First-principles data

tetragonal CsKRb2Mg4As4 [I4mm] | AM05 | cell volume (24 atoms) 696.1 Å³
triclinic Sc3Ge6SbTe12 [P-1] | r²SCAN+rVV10 | cell volume 638.0 Å³ | number of atoms in the cell 22